Calculations on NbRu2Al [Pm-3m, cubic] with hybrid DFT (HSE06) (remark: doubtful: it includes the strain energy of another functional's geometry) yield an energy relative to the Fm-3m order of 103.8 meV/atom.

With DFT (r2SCAN), we obtain for NiTaF6 [P4/mmm, tetragonal] (ordered P4/mmm structure with 67% unlike-atom pairs) (remark: doubtful: the reference from which the result counts may be unsound) an energy relative to the Fm-3m order of 54.66 meV/atom.